First-principles data

## manganese carbodiimide (MnCN2) (space group R-3m, rhombohedral)
revPBE0 results
volume of the unit cell (hexagonal axes, 12 atoms): 143.3 Å³
volume per atom: 11.94 Å³

## NbUO5 (space group P222_1, orthorhombic)
r2SCAN+U results
conventional cell volume (14 atoms): 198.1 Å³

## chalcopyrite ZnSiAs2 (space group I-42d)
PBEsol results
unit cell volume (16 atoms): 342.1 Å³

## Sn2NaSb2 (space group R-3m, rhombohedral)
r2SCAN+rVV10 results
unit cell volume (hexagonal axes): 454.8 Å³
number of atoms in the cell: 15